Within r2SCAN with HSE06 band edges, N on O's site in Bi2P4O13 (C2/c) (site 4e at 0 0.27 0.25) is found to have a number of unpaired electrons (q = +1) of 2, a number of unpaired electrons (q = 0) of 1 and a number of unpaired electrons (q = -1) of 0.00.
O_i in SrSeO3 (P2_1/m) was studied in r2SCAN with HSE06 band edges, where its number of unpaired electrons (q = +2) equals 2, its number of unpaired electrons (q = +1) equals 1, its number of unpaired electrons (q = 0) equals 0.00, its number of unpaired electrons (q = -1) equals 1 and its number of unpaired electrons (q = -2) equals 0.00.